Computed values

Compound, Space group, Functional, Result
AcRbSiO4, P21/m, r2SCAN, mean Bader basin volume (Rb) 28.0 Å³; mean Bader basin volume (Ac) 22.1 Å³; mean Bader basin volume (Si) 2.8 Å³; mean Bader basin volume (O) 18.1 Å³
UCs2O2Cl4, C2/m, r2SCAN+rVV10, "electrons per atom (filled shells, O 2p) 4.4; band centre from the valence band top (filled shells, O 2p) -2.47 eV; electrons per atom (filled shells, Cl 3p) 5.5; band centre from the valence band top (filled shells, Cl 3p) -1.00 eV"